Computed values

Calculations on monoclinic KFePdO₄ [P2/m, monoclinic] with r2SCAN yield a unit-cell volume (Z = 1) of 99.40 Å³ and a volume per atom of 14.20 Å³.